Simulation summary

We ran PBEsol with spin–orbit coupling on milotaite (PdSbSe) and found that its temperature coefficient of resistivity at 300 K is 0.35 % per K, its ρ(77 K) is 7.0 μΩ-cm, its 8 nm wire resistivity at 300 K along the best of three axes is 79 μΩ-cm, its current-weighted average electron MFP ⟨ℓ⟩ at 300 K is 7.6 nm, its τ_Drude (300 K) is 12 fs and its Wiedemann–Franz electronic thermal conductivity at 300 K is 19 W/m·K.